DFT results

Crystal & Space group & Theory & Ratio of absorption cross-section to particle volume for a small sphere suspended in water at wavelengths of 400 to 700 nm [μm²/μm³] & Ratio of absorption cross-section to particle volume for a small sphere suspended in water at wavelengths of 700 to 1350 nm [μm²/μm³] \\
\hline
ZrPtZnIn & #216 & r2SCAN & 12 & 4.3 \\
LaYAl2 & Imm2 & r2SCAN & 14 & 4.3 \\
BaPt6B3 & P1 & r2SCAN & 16 & 5.2 \\
CaAuAl & #62 & r2SCAN & 19 & 5.2 \\